## Ti2V2Mo (C2/m)
r²SCAN results
unit cell volume (Z = 2): 152.7 Å³

## TiCu (P3m1)
DFT-LDA results
remark: doubtful: it relaxed to a cell whose proportions differ from the given one's by over 8%
unit cell volume: 53.49 Å³
number of formula units Z: 2

## bcc Si (Im-3m)
GGA-PBEsol results
unit cell volume (2 atoms): 28.52 Å³

## Ba6Rh2IBr3 (C2/m)
r2SCAN+rVV10 results
unit cell volume: 883.9 Å³
number of atoms in the cell: 24
volume per atom: 36.83 Å³

## Mo4ZrS10 (P-3m1)
rev-vdW-DF2 results
unit cell volume (15 atoms): 272.8 Å³

## hexagonal Ti3Pb (P63/mmc, #194)
EAM (force field) results
unit cell volume: 177.1 Å³
number of atoms in the cell: 8
volume per atom: 22.14 Å³

## rhombohedral CuZnSn2O6 (R3, #146)
PBE+D3 results
unit cell volume (hexagonal axes, 30 atoms): 354.8 Å³
volume per atom: 11.83 Å³

## tetragonal CaGeO3 (I41/a, #88)
r²SCAN results
unit cell volume (160 atoms): 1938 Å³

## triclinic Sn2Ge2STe3 (P-1, #2)
r²SCAN results
unit cell volume: 223.4 Å³
number of atoms in the cell: 8
volume per atom: 27.92 Å³

## Cu2TeS (Cmc21)
MACE-MPA-0 (machine-learned potential) results
unit cell volume: 349.9 Å³
number of atoms in the cell: 16
volume per atom: 21.87 Å³

## tetragonal Cd2ZnTe3 (I-4m2, #119)
PET-MAD-S 1.6 (machine-learned potential) results
unit cell volume (Z = 2): 394.1 Å³

## monoclinic Zr3Si3N8 (Pm, #6)
GGA-PBE results
unit cell volume: 191.8 Å³
number of formula units Z: 1
volume per atom: 13.70 Å³

## orthorhombic BaSrTi2O6 (Pmm2, #25)
rigid-ion Morse (force field) results
remark: doubtful
unit cell volume (10 atoms): 124.5 Å³
volume per atom: 12.45 Å³

## NaBa4Lu3H6O6 (I4/mmm)
r²SCAN results
unit cell volume: 650.0 Å³
number of formula units Z: 2

## triclinic Zn2SeTe (P1, #1)
DFT-LDA results
unit cell volume (8 atoms): 196.1 Å³
volume per atom: 24.52 Å³

## SiC (Imm2)
DFT-LDA results
unit cell volume (Z = 4): 89.30 Å³

## tetragonal Sr2HfTiO6 (P4/mmm, #123)
MACE-MPA-0 (machine-learned potential) results
unit cell volume: 132.1 Å³
number of formula units Z: 1
volume per atom: 13.21 Å³

## monoclinic RhPt3Sb4 (P2/m, #10)
r²SCAN results
unit cell volume (Z = 1): 163.2 Å³

## monoclinic CeMgCl6 (C2/m, #12)
r2SCAN+rVV10 results
unit cell volume (Z = 2): 422.7 Å³
volume per atom: 26.42 Å³

## hexagonal Zn7Ag (P-6m2, #187)
GGA-PBEsol results
unit cell volume: 114.1 Å³
number of atoms in the cell: 8

## orthorhombic AgInSnO4 (Pmc21, #26)
r²SCAN results
unit cell volume: 184.4 Å³
number of formula units Z: 2
volume per atom: 13.17 Å³

## trigonal BiScO3 (P3m1, #156)
GGA-PBEsol results
unit cell volume: 65.66 Å³
number of atoms in the cell: 5

## α-WCl6
PET-OMAD-S+D3(BJ) (machine-learned potential) results
unit cell volume (hexagonal axes): 491.0 Å³
number of formula units Z: 3

## tetragonal Bi4TaO4(AsO4)3 (P-4, #81)
r2SCAN+rVV10 results
unit cell volume (24 atoms): 306.5 Å³

## cubic La6Mg23Ir (Fm-3m, #225)
r²SCAN results
unit cell volume: 3143 Å³
number of atoms in the cell: 120

## trigonal BaTiTe3 (P3m1, #156)
GGA-PBEsol results
unit cell volume: 161.8 Å³
number of formula units Z: 1

## FeGe2 (P42/mnm)
SCAN results
unit cell volume: 96.76 Å³
number of atoms in the cell: 6

## Fe2CoPd (P4/mmm)
AM05 results
unit cell volume: 48.24 Å³
number of formula units Z: 1

## cubic Ag3Mo (Fm-3m, #225)
GGA-PBEsol results
remark: not the ground state
unit cell volume (16 atoms): 261.7 Å³

## LiBO2 (P21/c)
GGA-PBEsol results
unit cell volume (16 atoms): 148.1 Å³

## rhombohedral BiAuS2 (R-3m, #166)
r²SCAN results
unit cell volume (hexagonal axes): 261.0 Å³
number of atoms in the cell: 12
volume per atom: 21.75 Å³

## trigonal TiCu2F8 (P-3m1, #164)
r²SCAN results
unit cell volume (Z = 1): 130.5 Å³
volume per atom: 11.86 Å³